At the DFT-PBE level, Hf3ZrAl12 (No. 38) (remark: doubtful: it relaxed to a cell whose proportions differ from the given one's by over 8%) shows a cell volume of 553.4 Å³ and a number of formula units Z of 2.
At the SCAN+rVV10 level, CaTlTeI (No. 160) shows a cell volume (hexagonal axes, Z = 3) of 449.7 Å³.
According to DFT (LDA), BeZnSnSiAs4 (No. 82) has a cell volume of 338.4 Å³ and a number of formula units Z of 2.
At the DFT-r2SCAN level, Gd2(C2O4)(HPO3)2·4H2O (P-1) shows a cell volume of 319.8 Å³ and a number of atoms in the cell of 30.
According to PBEsol+D3(BJ), hexagonal cadmium selenide has a cell volume (4 atoms) of 108.6 Å³.
According to r2SCAN+U, NiTi2O5 (No. 63) has a cell volume of 362.9 Å³, a number of atoms in the cell of 32 and a volume per atom of 11.34 Å³.
According to DFT-PBEsol, rocksalt lead selenide (No. 225) has a cell volume of 226.7 Å³, a number of atoms in the cell of 8 and a volume per atom of 28.34 Å³.
At the DFT-PBE level, CaZnH4 (No. 65) shows a cell volume of 137.1 Å³ and a number of atoms in the cell of 12.
According to DFT-PBEsol, SnSe2 (tin diselenide) (No. 227) has a cell volume (Z = 16) of 1269 Å³.
According to DFT-PBEsol, Cu2CdGeTe4 (I-4) has a cell volume (Z = 2) of 450.7 Å³.
At the DFT-r2SCAN level, Sr2Ag3Al (Cm) shows a cell volume (12 atoms) of 304.3 Å³ and a volume per atom of 25.36 Å³.
According to DFT-r2SCAN, Ag6Al (No. 139) has a cell volume of 237.3 Å³, a number of formula units Z of 2 and a volume per atom of 16.95 Å³.
At the DFT-r2SCAN level, Cu5Au5In2 (No. 12) shows a cell volume (Z = 2) of 377.5 Å³ and a volume per atom of 15.73 Å³.
According to DFT-r2SCAN, Nb6BiSb (No. 200) has a cell volume (8 atoms) of 150.2 Å³ and a volume per atom of 18.77 Å³.
According to DFT-HSE06, BaSr2Ca3Mg6 (No. 12) has a cell volume (Z = 2) of 847.2 Å³ and a volume per atom of 35.30 Å³.
According to HISS+SOC, Sr2CuAl (No. 160) has a cell volume (hexagonal axes) of 425.1 Å³, a number of formula units Z of 3 and a volume per atom of 35.43 Å³.